CaMg6Al (space group Amm2) / r2SCAN / worst-axis ρ_0λ 17.6 ×10⁻¹⁶ Ω m²
Sc3MnGa3Ge2 (space group P-62m) / r2SCAN / worst-axis ρ_0λ 36.6 ×10⁻¹⁶ Ω m²
La3Au8Ga3 (space group C2/m) / r2SCAN / worst-axis ρ_0λ 33.1 ×10⁻¹⁶ Ω m²
Zr4Cu3Ga (space group Pmm2) / r2SCAN / worst-axis ρ_0λ 33.2 ×10⁻¹⁶ Ω m² / transport spin polarization 6 %
Cr5P3 (space group P63/mcm) / r2SCAN / worst-axis ρ_0λ 28.4 ×10⁻¹⁶ Ω m²
SrLa4Sb5 (space group Immm) / r2SCAN+rVV10 / worst-axis ρ_0λ 52.2 ×10⁻¹⁶ Ω m²
Ti2Nb3Al4 (space group C2/m) / r2SCAN / worst-axis ρ_0λ 27.4 ×10⁻¹⁶ Ω m²
NbAu8Al2 (space group C2/m) / r2SCAN / worst-axis ρ_0λ 21.7 ×10⁻¹⁶ Ω m²
LiBa3PtO6 (space group R-3c) / r2SCAN / worst-axis ρ_0λ 96.0 ×10⁻¹⁶ Ω m² / transport spin polarization -100 %
PdMo6Te6 (space group C2) / r2SCAN+rVV10 / worst-axis ρ_0λ 123 ×10⁻¹⁶ Ω m²
BaCa2Ir (space group Cmcm) / r2SCAN+rVV10 / worst-axis ρ_0λ 30.7 ×10⁻¹⁶ Ω m²
Zr2OsSi2 (space group P4/mbm) / r2SCAN / worst-axis ρ_0λ 50.0 ×10⁻¹⁶ Ω m²
TbCrB4 (space group Pbam) / r2SCAN / worst-axis ρ_0λ 260 ×10⁻¹⁶ Ω m²
CaAgAu (space group Pnma) / r2SCAN / worst-axis ρ_0λ 19.6 ×10⁻¹⁶ Ω m²
Ti2CS (space group P63/mmc) / r2SCAN / worst-axis ρ_0λ 36.4 ×10⁻¹⁶ Ω m²
LaAgZn (space group C2/m) / r2SCAN / worst-axis ρ_0λ 20.6 ×10⁻¹⁶ Ω m²
Nb3Co4Ga2 (space group P-3m1) / r2SCAN / worst-axis ρ_0λ 29.4 ×10⁻¹⁶ Ω m² / transport spin polarization 90 %
ZrTa2 (space group P63/mmc) / r2SCAN / worst-axis ρ_0λ 14.1 ×10⁻¹⁶ Ω m²
La3TiAs5 (space group P63/mcm) / r2SCAN / worst-axis ρ_0λ 71.7 ×10⁻¹⁶ Ω m²
VW2MnB4 (space group Pmm2) / r2SCAN / worst-axis ρ_0λ 16.3 ×10⁻¹⁶ Ω m² / transport spin polarization -12 %
Sr2CaMg2 (space group P4/mbm) / r2SCAN / worst-axis ρ_0λ 17.9 ×10⁻¹⁶ Ω m²
Y2NiPdGa4 (space group Amm2) / r2SCAN / worst-axis ρ_0λ 23.2 ×10⁻¹⁶ Ω m²
Co3Ni2Rh2 (space group C2/m) / r2SCAN / worst-axis ρ_0λ 11.1 ×10⁻¹⁶ Ω m² / transport spin polarization 30 %
AuAsTe2 (space group P4/mmm) / r2SCAN+rVV10 / worst-axis ρ_0λ 8.24 ×10⁻¹⁶ Ω m²
Sc2ZrInO (space group P4/mmm) / r2SCAN / worst-axis ρ_0λ 18.4 ×10⁻¹⁶ Ω m² / transport spin polarization -31 %
Nb2Ni3Si (space group P63/mmc) / r2SCAN / worst-axis ρ_0λ 19.0 ×10⁻¹⁶ Ω m² / transport spin polarization 6 %
Sc6PdGa3 (space group P21/m) / r2SCAN / worst-axis ρ_0λ 38.2 ×10⁻¹⁶ Ω m² / transport spin polarization -5 %
Sr6In5Ga (space group Cmmm) / r2SCAN / worst-axis ρ_0λ 17.7 ×10⁻¹⁶ Ω m²
Ca2Au3Ge (space group Pmm2) / r2SCAN / worst-axis ρ_0λ 18.1 ×10⁻¹⁶ Ω m²
Sr2Rh4PdSb3 (space group P-4m2) / r2SCAN / worst-axis ρ_0λ 27.4 ×10⁻¹⁶ Ω m²
Sr3Mg3In8 (space group Immm) / r2SCAN / worst-axis ρ_0λ 36.8 ×10⁻¹⁶ Ω m²
YRhZn3 (space group P21/m) / r2SCAN / worst-axis ρ_0λ 22.9 ×10⁻¹⁶ Ω m²